First-principles data

Task: estimate the r²SCANh result for Rb4La4Ta6ReSbO28 (P1).
Answer: volume of the unit cell 669.2 Å³ and number of atoms in the cell 44

Task: estimate the r²SCAN result for Ca4C (Pm-3m).
Answer: volume of the unit cell (Z = 1) 149.3 Å³

Task: estimate the GGA-PBE result for VWO5 (Pmn21).
Answer: volume of the unit cell (Z = 2) 185.4 Å³

Task: estimate the DFT-LDA result for Ti2V2CN (Imm2).
Answer: volume of the unit cell 138.4 Å³ and number of atoms in the cell 12

Task: estimate the r²SCAN result for Cs3RbSe2 (P-4m2).
Answer: volume of the unit cell 292.2 Å³ and number of formula units Z 1

Task: estimate the r²SCAN+rVV10 result for Y6B7F6 (Amm2).
Answer: volume of the unit cell 505.0 Å³, number of atoms in the cell 38 and volume per atom 13.29 Å³

Task: estimate the GGA-PBEsol result for B2 PdCu (Pm-3m).
Answer: volume of the unit cell 25.99 Å³ and number of formula units Z 1

Q: What does BLYP give for K2AgVS4 (Fddd)?
A: The volume of the unit cell is 1892 Å³ and the number of atoms in the cell is 64.

Q: What does rVV10 give for LuGeTe3 (P-31m)?
A: The volume of the unit cell (10 atoms) is 334.3 Å³.

Task: estimate the PET-OMat-S (machine-learned potential) result for Sc2Ag2HfZrS8 (C2/m).
Answer: volume of the unit cell 622.0 Å³ and number of formula units Z 2

Task: estimate the r²SCAN result for Sc2(CN2)3 (scandium carbodiimide) (P6322).
Answer: volume of the unit cell (Z = 2) 295.9 Å³

Task: estimate the r²SCAN result for V6AlAs (Pm-3).
Answer: volume of the unit cell 107.0 Å³, number of formula units Z 1 and volume per atom 13.37 Å³

Task: estimate the optB88-vdW result for InBSb2 (R3m).
Answer: volume of the unit cell (hexagonal axes) 330.5 Å³ and number of atoms in the cell 12

Q: What does r²SCAN+rVV10 give for Fe2Sb3 (R-3c) (remark: doubtful)?
A: The volume of the unit cell (hexagonal axes, Z = 6) is 618.4 Å³ and the volume per atom is 20.61 Å³.

Task: estimate the HISS result for NbRu4Al3 (Cmmm).
Answer: volume of the unit cell 217.9 Å³, number of atoms in the cell 16 and volume per atom 13.62 Å³

Task: estimate the revTPSS result for YbIn3 (Pm-3m).
Answer: volume of the unit cell (Z = 1) 93.24 Å³

Task: estimate the AM05 result for ZrPd2Zn (I4/mmm).
Answer: volume of the unit cell 125.3 Å³ and number of atoms in the cell 8

Task: estimate the r²SCAN result for Ti8N5 (R-3m).
Answer: volume of the unit cell (hexagonal axes) 447.7 Å³ and number of formula units Z 3

Task: estimate the DFT-LDA result for La2O (P4/mmm).
Answer: volume of the unit cell 66.34 Å³, number of formula units Z 1 and volume per atom 22.11 Å³

Q: What does MACE-MPA-0 (machine-learned potential) give for Zr2NiGe (P21/m)?
A: The volume of the unit cell (8 atoms) is 144.5 Å³.

Task: estimate the GGA-PBEsol result for Fr8Pd4Bi3Sb (Imm2).
Answer: volume of the unit cell (32 atoms) 1352 Å³

Task: estimate the r²SCAN+rVV10 result for Sr2Mg2O(BO3)2 (R-3m).
Answer: volume of the unit cell (hexagonal axes) 603.7 Å³ and number of atoms in the cell 39

Q: What does rVV10 give for WTi2Se6 (C2/m)?
A: The volume of the unit cell is 395.5 Å³ and the number of formula units Z is 2.

Task: estimate the GGA-PBEsol result for SrRuO4F (C2/m).
Answer: volume of the unit cell (28 atoms) 536.9 Å³ and volume per atom 19.18 Å³

Task: estimate the SevenNet-l3i5 (machine-learned potential) result for antiperovskite Ca3SnO.
Answer: volume of the unit cell 114.1 Å³, number of atoms in the cell 5 and volume per atom 22.82 Å³

Task: estimate the MACE-MPA-0 (machine-learned potential) result for Co3Pd (Imm2).
Answer: volume of the unit cell 97.48 Å³, number of atoms in the cell 8 and volume per atom 12.19 Å³

Task: estimate the GGA-PBEsol result for ZrVSi2 (P4/mmm).
Answer: volume of the unit cell 66.86 Å³ and number of atoms in the cell 4

Q: What does PBE+D3 give for Cu3AsP2Cl2 (Fmm2)?
A: The volume of the unit cell (32 atoms) is 642.8 Å³ and the volume per atom is 20.09 Å³.

Q: What does r²SCAN give for TiCoGa5 (P4/mmm)?
A: The volume of the unit cell (7 atoms) is 104.4 Å³.

Task: estimate the r²SCAN result for Sr2Sb2O2S3 (C2/m).
Answer: volume of the unit cell 396.1 Å³ and number of atoms in the cell 18

Task: estimate the r²SCAN+rVV10 result for CuGa2Se3Cl (Cm).
Answer: volume of the unit cell (14 atoms) 329.7 Å³ and volume per atom 23.55 Å³

Task: estimate the r²SCAN+rVV10 result for Pb2OIF (Cmme).
Answer: volume of the unit cell (20 atoms) 467.0 Å³